{"compound": "ordered MgI1.25Br0.75", "space_group": "Cm, #8", "system": "nanosheet, layer number N = 1", "method": "PBE+D3(BJ)", "cleavage energy [J/m²]": 0.20}
{"compound": "PtZrSe2Te2", "space_group": "Pm, #6", "system": "nanosheet, layer number N = 1", "method": "PBE+D3(BJ)", "cleavage energy [J/m²]": 0.58}
{"compound": "VOCl", "space_group": "Pmmn, #59", "system": "nanosheet, 2 monolayers", "method": "PBE+D3(BJ)", "cleavage energy [J/m²]": 0.27}
{"compound": "ordered WS0.5Se1.5", "space_group": "C2/m, #12", "system": "nanosheet, 2 monolayers", "method": "r2SCAN+D3(BJ)", "cleavage energy [J/m²]": 0.47}
{"compound": "Ga3SeS2", "space_group": "C2/m, #12", "system": "nanosheet, layer number N = 1", "method": "r2SCAN+rVV10", "cleavage energy [J/m²]": 0.25}
{"compound": "ordered WS1.5Se0.5", "space_group": "C2/m, #12", "system": "nanosheet, layer number N = 1", "method": "PBE+D3(BJ)", "cleavage energy [J/m²]": 0.56}
{"compound": "Mo3SeS5", "space_group": "Cm, #8", "system": "nanosheet, 2 monolayers", "method": "DFT (LDA)", "cleavage energy [J/m²]": 0.35}
{"compound": "NbAlAs2Br2", "space_group": "Pm, #6", "system": "nanosheet, 2 monolayers", "method": "PET-MAD-S 1.6+D3(BJ) (machine-learned potential)", "cleavage energy [J/m²]": 0.39}